First-principles data

[r2SCAN] ScIr6Ga5 in No. 65: V/N = 14.2 A^3/atom
[PBE0] zirconium silicate in No. 141, V_{Si} center (remark: the host may rearrange around v_Si(-1); v_Si can rearrange into a lower defect): metastable transition level ε(-/2-) measured from the VBM = 3.66 eV
[r2SCAN+rVV10] ZrO2-doped TiO2 glass (22 mol% ZrO2) (remark: a learned potential made the glass): dielectric constant (electronic part) = 5.44, static dielectric constant (electronic + ionic) = 31.6
[PET-MAD-S 1.6 (machine-learned potential)] Hf2IrPtCu2Al2 in Pmmm: V/N = 15.7 A^3/atom